Computed values

crystal	symmetry	theory	states at the Fermi level [per eV per atom]
orthorhombic YCu5Au7	Imm2	DFT (r2SCAN)	0.30
TaRhGa	P-6m2	DFT (r2SCAN)	0.39
orthorhombic Na2TeCl5	Cmcm	r2SCAN+rVV10	0.064
hexagonal La2CoGe3	P6/mmm	DFT (r2SCAN)	0.47
hexagonal Sc6Pd2Si	P-62m	DFT (r2SCAN)	0.48
tetragonal CsAmTe4	P4/nbm	r2SCAN+rVV10	0.48
La2ScAgO	P4/mmm	DFT (r2SCAN)	0.90
VMoB4	Immm	DFT (r2SCAN)	0.42
tetragonal TaMoNi14	P4/mmm	DFT (r2SCAN)	0.99
tetragonal SrZn11	I41/amd	DFT (r2SCAN)	0.16
triclinic RbAg2MnBr6	P1	r2SCAN+U+rVV10	0.30
rhombohedral Bi6NbO12	R-3	DFT (r2SCAN)	0.50